Formula & Space group & Case & lab value & Functional & Remark & Result \\
\hline
H3 K1 Mg1 N2 & Pnma, orthorhombic & - & - & r²SCAN & - & K root mean square displacement (1D RMSD) at 298 K 0.169 Å; Mg root mean square displacement (1D RMSD) at 298 K 0.116 Å; N root mean square displacement (1D RMSD) at 298 K 0.140 Å; H root mean square displacement (1D RMSD) at 298 K 0.230 Å \\
Al & P31m & neutral Al vacancy (site 1 of 4), 54-atom cell, from the pure elements & - & r²SCAN & - & energy of formation 0.6 eV \\
ZnTe$_{0.5}$S$_{0.5}$/AlAs$_{0.0625}$P$_{0.75}$Sb$_{0.1875}$ heterostructure on Ge(110) & - & - & - & HSE06+SOC & this method failed a lab check: barrier for electrons & band offset CBM(second layer) − CBM(first layer) -0.434 eV \\
Hf6 Ni1 Pt1 & Pm$\bar{3}$, cubic & - & - & PET-OMat-S (machine-learned potential) & - & average volume per atom 19 Å³ per atom \\
Cr1 F5 Sn1 & Immm, orthorhombic & - & - & HSE & - & computed smallest direct gap 3.81 eV; computed E$_g$^SOC 3.75 eV \\
anti-Ruddlesden-Popper Sr$_4$Sb$_2$O & I4/mmm, tetragonal & - & - & r²SCAN+rVV10 & - & electron density-of-states effective mass 0.31 m_e; electron effective density of states (Nc) at 300 K 4.3e+18 cm⁻³; energy separation to the next conduction band 0.46 eV; hole mass 0.50 m_e; hole density-of-states effective mass 1.0 m_e; hole effective density of states (Nv) at 300 K 2.6e+19 cm⁻³ \\
Ni2 Sc1 Ti2 & P4/mbm, tetragonal & - & - & r²SCAN & - & magnetic polarization J 0.086 T; spin polarization at the Fermi level 16 % \\
CrPS3 & Pnma & - & - & r²SCAN+rVV10 & - & average electron effective mass 0.47 m_e \\
NbNiAs2 & Pnma & - & - & r²SCAN & - & plasma energy ħω_p along a 2.8 eV; Drude plasma frequency along b 2.9 eV; ω$_p$ (E ∥ c) 2.4 eV \\
Fe3 Ga1 Zr2 & P6$_3$/mmc, hexagonal & - & - & r²SCAN & - & Zr-4d N(E$_F$) per eV per Zr atom 0.94; Fe-3d N(E$_F$) per eV per Fe atom 0.64; Ga-4s N(E$_F$) per eV per Ga atom 0.049; Ga-4p N(E$_F$) per eV per Ga atom 0.26 \\
Gd1 O6 V1 Yb2 & C2/m, monoclinic & - & - & r²SCAN+U & - & magnitude of m$_s$(Gd) with SOC 6.78 Bohr magnetons; magnitude of m$_s$(Yb) with SOC 0.43 Bohr magnetons; magnitude of m$_s$(V) with SOC 0.91 Bohr magnetons; total spin moment M$_{spin}$ with spin–orbit coupling (SOC) 7.20 μB per formula unit \\
As1 Ca1 Mg1 P1 Sr1 & Cmc2$_1$, orthorhombic & - & - & r²SCAN & - & non-SOC r2SCAN band gap 1.30 eV \\
CuAl & Pnma & on the lattice of AuAl & unstrained CuAl (C2/m): band gap = 0 eV (metallic, no gap) & HSE & - & computed energy band gap 0.0 eV \\
Ag2 Ba1 La1 & P2$_1$/m, monoclinic & - & - & r²SCAN & - & Ba-site V$_{zz}$ -8.18 ×10²¹ V/m²; EFG asymmetry (Ba) 0.95; absolute value of the nuclear quadrupole coupling constant of barium 46.7 MHz; highest Ba NQR frequency 26.6 MHz; La-site V$_{zz}$ 6.07 ×10²¹ V/m²; EFG asymmetry (La) 0.54 \\
NaCl-type KH & - & Cd incorporated on the K sublattice & - & HSE & further charges may be stable & (+/-) transition level above the valence band 3.00 eV; (+/-) transition level below the conduction band 1.50 eV \\
Mn4 Sb1 Se8 & R$\bar{3}$m, rhombohedral & - & - & r²SCAN & - & magnetic polarization J 0.56 T; spin polarization at the Fermi level 100 % \\
Ga3 Ge1 Pd4 Y2 & P$\bar{4}$m2, tetragonal & - & - & r²SCAN & - & heat of formation -0.8 eV per atom \\
Ni3 S16 Ta4 & C2/m, monoclinic & - & - & r²SCAN+rVV10 & - & energy cost of exfoliation per unit area (ΔE$_{exf}$) 20.5 meV/Å^2; energy of exfoliation 64 meV per atom; single-layer work function Φ 5.68 eV; layer thickness d (between outermost atomic centres) 3.46 Å; bulk interlayer spacing 5.95 Å \\
Pd1 Ta1 & P4/nmm, tetragonal & at T = 600 K & - & r²SCAN & metallic, and in good metals electrons carry most of the heat; by r2SCAN, their part is 50 W/(m K) at 300 K; the lattice part leaves out scattering by electrons, so may be too high & κ$_L$ along a 8.4 W/m·K; κ$_{lat}$ (b axis) 8.4 W/m·K; c-axis lattice thermal conductivity 6.1 W/m·K \\
F2 O2 P1 Y1 & P$\bar{4}$m2, tetragonal & - & - & SevenNet-0 (machine-learned potential) & - & wavenumber of the lowest-lying optical phonon at the Brillouin zone centre (negative if imaginary) -643.0 cm-1 \\
N6 Nb1 Y3 Zr2 & C2/m, monoclinic & - & - & r²SCAN & - & elastic constant C$_{11}$ 416 GPa; elastic constant C$_{12}$ 112 GPa; elastic constant C$_{13}$ 129 GPa; elastic constant C$_{22}$ 417 GPa; elastic constant C$_{23}$ 130 GPa; elastic constant C$_{33}$ 421 GPa \\
Ca2 Mg1 Rh1 Sr1 & P4/mmm, tetragonal & - & - & r²SCAN & - & mean Bader basin volume V$_{Bader}$ of Sr 30.7 Å^3; mean Bader basin volume V$_{Bader}$ of Ca 19.1 Å^3; mean Bader basin volume V$_{Bader}$ of Mg 19.9 Å^3; mean Bader basin volume V$_{Bader}$ of Rh 67.4 Å^3 \\
Cr5 Mg1 S8 & I$\bar{4}$m2, tetragonal & - & - & r²SCAN+U and HSE06 & - & elastic constant C$_{11}$ 148 GPa; elastic constant C$_{12}$ 67.4 GPa; elastic constant C$_{13}$ 69.4 GPa; elastic constant C$_{33}$ 85.4 GPa; elastic constant C$_{44}$ 41.8 GPa; elastic constant C$_{66}$ 36.5 GPa \\
Be2GeSiP4 & I-4 & - & - & r²SCAN with HSE06 band edges & - & p-type doping limit above the VBM -0.09 eV; n-type pinning energy below the conduction band minimum -0.38 eV \\